Crystal	Symmetry	Functional	Remark	Result
MnFe2Ni3	P4/nmm	r2SCAN	doubtful: it relaxed to a cell whose proportions differ from the given one's by over 8%; another spin order may be lower	total spin moment 11.97 μB per formula unit
MnBi2Se2Te2	R-3m	HSE06	another spin order may be lower	net moment 5.00 μB per formula unit
Rb2MgPb	P4/nmm	r2SCAN	-	net moment 0.00 μB/formula unit
CrMnCoGa	Imm2	r2SCAN	-	magnetic moment 0.00 μB per formula unit